Calculated properties

Formula, Space group, Case, Functional, Static relative permittivity supplied to AMSET, Effective polar phonon energy [meV]
tetragonal gold gallium telluride (AuGa₅Te₈), P4̄2m, "temperature: 600, bands: hse06, carriers: holes, doping: 19", phonons at Γ and the response to a field (r2SCAN+rVV10), 14.0, 20
monoclinic Cu₂SiTe₃, Cc, -, phonons at Γ and the response to a field (r2SCAN+rVV10), 15.6, 28